Computed values

Within r2SCAN, B2 TiBe is found to have a number of electrons in occupied 3d states per Ti atom of 2.8 and a centre of gravity of the occupied Ti 3d states with respect to the Fermi energy of -1.59 eV.
Within r2SCAN, RhPS (Pca21) is found to have a number of electrons in occupied 4d states per Rh atom of 8.1, a Rh 4d-band center vs. VBM (occupied states) of -2.62 eV, a number of electrons in occupied 3p states per P atom of 3.2, a P 3p-band center vs. VBM (occupied states) of -3.75 eV, a number of electrons in occupied 3p states per S atom of 4.4 and a S 3p-band center vs. VBM (occupied states) of -3.99 eV.
Within r2SCAN+U, monoclinic Be$_2$FeF$_6$ (#15) is found to have a number of electrons in occupied 3d states per Fe atom of 6.1, a Fe 3d-band center vs. VBM (occupied states) of -3.34 eV, a number of electrons in occupied 2p states per F atom of 5.6 and a F 2p-band center vs. VBM (occupied states) of -5.50 eV.
rhombohedral YAsO$_3$ (#160) was studied in r2SCAN, where its number of electrons in occupied 4d states per Y atom equals 1.1, its Y 4d-band center vs. VBM (occupied states) equals -2.67 eV, its number of electrons in occupied 4s states per As atom equals 1.3, its As 4s-band center vs. VBM (occupied states) equals -6.28 eV, its number of electrons in occupied 4p states per As atom equals 1.7 and its As 4p-band center vs. VBM (occupied states) equals -3.06 eV.
Within r2SCAN, rhombohedral La$_2$ZrCo$_9$ (#166) is found to have a number of electrons in occupied 5d states per La atom of 2.7, a centre of gravity of the occupied La 5d states with respect to the Fermi energy of -2.53 eV, a number of electrons in occupied 4f states per La atom of 0.3, a centre of gravity of the occupied La 4f states with respect to the Fermi energy of -1.55 eV, a number of electrons in occupied 4d states per Zr atom of 3.0 and a centre of gravity of the occupied Zr 4d states with respect to the Fermi energy of -2.64 eV.
Within r2SCAN, BaLaPt8B2 (P6/mmm) is found to have a number of electrons in occupied 5d states per Pt atom of 9.0, a centre of gravity of the occupied Pt 5d states with respect to the Fermi energy of -3.38 eV, a number of electrons in occupied 2p states per B atom of 2.6 and a centre of gravity of the occupied B 2p states with respect to the Fermi energy of -5.11 eV.
CaTi(PO4)2 (P-3m1) was studied in r2SCAN, where its number of electrons in occupied 3d states per Ti atom equals 1.9, its Ti 3d-band center vs. VBM (occupied states) equals -4.45 eV, its number of electrons in occupied 3p states per P atom equals 1.0, its P 3p-band center vs. VBM (occupied states) equals -5.15 eV, its number of electrons in occupied 2p states per O atom equals 5.0 and its O 2p-band center vs. VBM (occupied states) equals -2.90 eV.
triclinic SrWON$_2$ (#1) was studied in r2SCAN, where its number of electrons in occupied 5d states per W atom equals 3.4, its W 5d-band center vs. VBM (occupied states) equals -4.77 eV, its number of electrons in occupied 2p states per O atom equals 5.1, its O 2p-band center vs. VBM (occupied states) equals -3.90 eV, its number of electrons in occupied 2p states per N atom equals 4.2 and its N 2p-band center vs. VBM (occupied states) equals -3.21 eV.
Within r2SCAN, orthorhombic V$_5$Si (#65) is found to have a number of electrons in occupied 3d states per V atom of 4.0, a centre of gravity of the occupied V 3d states with respect to the Fermi energy of -1.48 eV, a number of electrons in occupied 3p states per Si atom of 3.2 and a centre of gravity of the occupied Si 3p states with respect to the Fermi energy of -3.70 eV.
Within r2SCAN+rVV10, (C4H6O2N2)(C4H4O4) (P-1) is found to have a number of electrons in occupied 2p states per C atom of 2.4, a C 2p-band center vs. VBM (occupied states) of -5.21 eV, a number of electrons in occupied 1s states per H atom of 0.6, a H 1s-band center vs. VBM (occupied states) of -5.74 eV, a number of electrons in occupied 2p states per O atom of 4.7 and an O 2p-band center vs. VBM (occupied states) of -3.23 eV.
shandite Ni$_3$Sn$_2$S$_2$ was studied in r2SCAN, where its number of electrons in occupied 3d states per Ni atom equals 8.9, its centre of gravity of the occupied Ni 3d states with respect to the Fermi energy equals -2.20 eV, its number of electrons in occupied 5s states per Sn atom equals 1.7, its centre of gravity of the occupied Sn 5s states with respect to the Fermi energy equals -7.39 eV, its number of electrons in occupied 5p states per Sn atom equals 2.4 and its centre of gravity of the occupied Sn 5p states with respect to the Fermi energy equals -3.91 eV.
Within r2SCAN, Y2ZnTiO6 (R3) is found to have a number of electrons in occupied 4d states per Y atom of 1.2, an Y 4d-band center vs. VBM (occupied states) of -2.68 eV, a number of electrons in occupied 3d states per Zn atom of 10, a Zn 3d-band center vs. VBM (occupied states) of -4.17 eV, a number of electrons in occupied 3d states per Ti atom of 2.0 and a Ti 3d-band center vs. VBM (occupied states) of -2.90 eV.
monoclinic Cs$_2$EuF$_5$ (#12) was studied in r2SCAN, where its number of electrons in occupied 5p states per Cs atom equals 5.9, its Cs 5p-band center vs. VBM (occupied states) equals -6.10 eV, its number of electrons in occupied 5d states per Eu atom equals 1.0, its Eu 5d-band center vs. VBM (occupied states) equals -3.24 eV, its number of electrons in occupied 4f states per Eu atom equals 6.1 and its Eu 4f-band center vs. VBM (occupied states) equals -0.65 eV.
Within r2SCAN+rVV10, monoclinic Rb$_2$La$_2$PaSe$_6$ (#12) is found to have a number of electrons in occupied 5f states per Pa atom of 1.8, a Pa 5f-band center vs. VBM (occupied states) of -1.02 eV, a number of electrons in occupied 4p states per Se atom of 4.7 and a Se 4p-band center vs. VBM (occupied states) of -2.87 eV.
La3AuSn3 (C2/m) was studied in r2SCAN, where its number of electrons in occupied 5d states per La atom equals 2.2, its centre of gravity of the occupied La 5d states with respect to the Fermi energy equals -1.87 eV, its number of electrons in occupied 4f states per La atom equals 0.1, its centre of gravity of the occupied La 4f states with respect to the Fermi energy equals -1.54 eV, its number of electrons in occupied 5d states per Au atom equals 9.6 and its centre of gravity of the occupied Au 5d states with respect to the Fermi energy equals -4.97 eV.
orthorhombic Sc$_8$Co$_2$Ag (#44) was studied in r2SCAN, where its number of electrons in occupied 3d states per Sc atom equals 1.9, its centre of gravity of the occupied Sc 3d states with respect to the Fermi energy equals -1.20 eV, its number of electrons in occupied 3d states per Co atom equals 7.9, its centre of gravity of the occupied Co 3d states with respect to the Fermi energy equals -1.84 eV, its number of electrons in occupied 4d states per Ag atom equals 9.7 and its centre of gravity of the occupied Ag 4d states with respect to the Fermi energy equals -5.45 eV.
trigonal CaMg$_3$Zn$_8$ (#156) was studied in r2SCAN, where its number of electrons in occupied 3d states per Zn atom equals 10 and its centre of gravity of the occupied Zn 3d states with respect to the Fermi energy equals -7.76 eV.
monoclinic Rb$_3$PrNd$_2$S$_6$ (#12) was studied in r2SCAN+rVV10, where its number of electrons in occupied 4p states per Rb atom equals 6.0, its Rb 4p-band center vs. VBM (occupied states) equals -9.91 eV, its number of electrons in occupied 5d states per Pr atom equals 1.8, its number of electrons in occupied 5d states per Nd atom equals 1.8, its number of electrons in occupied 3p states per S atom equals 4.9 and its S 3p-band center vs. VBM (occupied states) equals -1.19 eV.
Within r2SCAN, monoclinic BaLu$_2$F$_8$ (#12) is found to have a number of electrons in occupied 5p states per Ba atom of 5.9, a Ba 5p-band center vs. VBM (occupied states) of -8.96 eV, a number of electrons in occupied 5d states per Lu atom of 0.9, a Lu 5d-band center vs. VBM (occupied states) of -2.95 eV, a number of electrons in occupied 4f states per Lu atom of 14 and a Lu 4f-band center vs. VBM (occupied states) of -0.50 eV.
Within r2SCAN+rVV10, Sn3Bi (Fm-3m) is found to have a number of electrons in occupied 5s states per Sn atom of 1.7, a centre of gravity of the occupied Sn 5s states with respect to the Fermi energy of -6.57 eV, a number of electrons in occupied 5p states per Sn atom of 2.3, a centre of gravity of the occupied Sn 5p states with respect to the Fermi energy of -3.16 eV, a number of electrons in occupied 6s states per Bi atom of 1.9 and a centre of gravity of the occupied Bi 6s states with respect to the Fermi energy of -10.84 eV.
cubic La$_4$RhAg (#216) was studied in r2SCAN, where its number of electrons in occupied 4d states per Ag atom equals 9.8 and its centre of gravity of the occupied Ag 4d states with respect to the Fermi energy equals -4.63 eV.
Within r2SCAN, monoclinic Y$_2$O$_2$(SO$_4$) (#15) is found to have a number of electrons in occupied 4d states per Y atom of 1.2, an Y 4d-band center vs. VBM (occupied states) of -2.22 eV, a number of electrons in occupied 3p states per S atom of 1.2, a S 3p-band center vs. VBM (occupied states) of -6.96 eV, a number of electrons in occupied 2p states per O atom of 4.9 and an O 2p-band center vs. VBM (occupied states) of -2.68 eV.
tetragonal Fe$_2$Rh$_3$ (#139) was studied in r2SCAN, where its number of electrons in occupied 3d states per Fe atom equals 6.4, its centre of gravity of the occupied Fe 3d states with respect to the Fermi energy equals -3.85 eV, its number of electrons in occupied 4d states per Rh atom equals 8.3 and its centre of gravity of the occupied Rh 4d states with respect to the Fermi energy equals -2.89 eV.
orthorhombic Y$_2$Te$_2$S (#72) was studied in r2SCAN+rVV10, where its number of electrons in occupied 4d states per Y atom equals 1.8, its number of electrons in occupied 5s states per Te atom equals 1.7, its Te 5s-band center vs. VBM (occupied states) equals -10.90 eV, its number of electrons in occupied 5p states per Te atom equals 4.7, its Te 5p-band center vs. VBM (occupied states) equals -2.43 eV and its number of electrons in occupied 3p states per S atom equals 4.7.
tetragonal Ca$_2$CoC (#122) was studied in r2SCAN, where its number of electrons in occupied 3d states per Co atom equals 7.9, its centre of gravity of the occupied Co 3d states with respect to the Fermi energy equals -1.92 eV, its number of electrons in occupied 2p states per C atom equals 3.9 and its centre of gravity of the occupied C 2p states with respect to the Fermi energy equals -2.89 eV.
Ca2YMg5 (I4/mmm) was studied in r2SCAN, where its number of electrons in occupied 4d states per Y atom equals 3.0 and its centre of gravity of the occupied Y 4d states with respect to the Fermi energy equals -1.07 eV.
Within r2SCAN, CsRb2Pb2F7 (C2/m) is found to have a number of electrons in occupied 5p states per Cs atom of 5.9, a Cs 5p-band center vs. VBM (occupied states) of -7.55 eV, a number of electrons in occupied 4p states per Rb atom of 6.0, a Rb 4p-band center vs. VBM (occupied states) of -10.00 eV, a number of electrons in occupied 6s states per Pb atom of 1.8 and a Pb 6s-band center vs. VBM (occupied states) of -5.34 eV.
CoIr2 (I4/mmm) was studied in r2SCAN, where its number of electrons in occupied 3d states per Co atom equals 7.6, its centre of gravity of the occupied Co 3d states with respect to the Fermi energy equals -2.78 eV, its number of electrons in occupied 5d states per Ir atom equals 7.9 and its centre of gravity of the occupied Ir 5d states with respect to the Fermi energy equals -3.78 eV.
orthorhombic Sc$_2$RhPtIn$_4$ (#38) was studied in r2SCAN, where its number of electrons in occupied 3d states per Sc atom equals 1.7, its centre of gravity of the occupied Sc 3d states with respect to the Fermi energy equals -1.92 eV, its number of electrons in occupied 4d states per Rh atom equals 8.5, its centre of gravity of the occupied Rh 4d states with respect to the Fermi energy equals -2.39 eV, its number of electrons in occupied 5d states per Pt atom equals 9.0 and its centre of gravity of the occupied Pt 5d states with respect to the Fermi energy equals -3.66 eV.
Within r2SCAN+rVV10, monoclinic Hg(AsF$_6$)F (#14) is found to have a number of electrons in occupied 5d states per Hg atom of 9.9, a Hg 5d-band center vs. VBM (occupied states) of -3.32 eV, a number of electrons in occupied 4s states per As atom of 0.6, an As 4s-band center vs. VBM (occupied states) of -9.18 eV, a number of electrons in occupied 4p states per As atom of 0.9 and an As 4p-band center vs. VBM (occupied states) of -5.39 eV.
Within r2SCAN+rVV10, monoclinic C$_6$H$_8$MnO$_4$ (#15) is found to have a number of electrons in occupied 2p states per O atom of 4.8 and an O 2p-band center vs. VBM (occupied states) of -4.82 eV.
monoclinic Ce$_8$C$_4$O$_3$ (#12) was studied in r2SCAN, where its number of electrons in occupied 2p states per O atom equals 4.7 and its centre of gravity of the occupied O 2p states with respect to the Fermi energy equals -4.91 eV.